Computed values

Tb4Mg3Co2 in P2/m | r2SCAN (remark: 4f moments left out) | logarithmic derivative of the magnetic moment with respect to volume: 1.12 | modulus of hydrostatic compression: 46.1 GPa